{"formula": "rhombohedral C3I3N3", "sg": "R-3c", "xc": "rVV10", "volume of the unit cell (hexagonal axes, 54 atoms) [Å³]": 1154}